DFT results

DFT (PBEsol) predicts that YRh2 (Fd-3m) has a density of 9.492 g/cc, an avg. NN distance r_NN of 2.783 Å, a lattice parameter a of 7.444 Å and a mean bond length between the Rh site and its 6 nearest neighbours of 2.632 Å. Experimentally, it has a = 7.459 Å (C15 Cu2Mg type).